Calculations on Cs3TmY2S6 (space group No. 12) with r2SCAN+rVV10 yield a unit cell volume of 679.7 Å³ and a number of atoms in the cell of 24. With r²SCAN, we obtain for Ca5B3N6 (space group Im-3m) a unit cell volume (Z = 2) of 395.9 Å³. Calculations on SbBN2 (space group No. 187) with rVV10 yield a unit cell volume of 50.33 Å³, a number of formula units Z of 1 and a volume per atom of 12.58 Å³. With r²SCAN, we obtain for Zr4Co (space group No. 72) a cell volume V of 412.6 Å³ and a number of formula units Z of 4. Calculations on CaNbIr2Zn (space group F222) with r2SCAN+SOC yield a unit cell volume (20 atoms) of 381.2 Å³ and a volume per atom of 19.06 Å³. With GGA-PBEsol, we obtain for Ga7P4As2Sb (space group No. 160) a unit cell volume (hexagonal axes, 42 atoms) of 921.7 Å³ and a volume per atom of 21.95 Å³. With GGA-PBEsol, we obtain for orthorhombic dinickel silicide a unit-cell volume (12 atoms) of 127.4 Å³ and a volume per atom of 10.62 Å³. Calculations on Ti2Ga6C (space group No. 225) with PET-OMat-S (machine-learned potential) yield a conventional cell volume of 562.9 Å³ and a number of formula units Z of 4.